Simulation summary

Within r2SCAN+rVV10, against HSE06's band edges, interstitial P in MgCd3Te4 (P-43m) is found to have an acceptor transition level relative to the valence band maximum of 1.31 eV.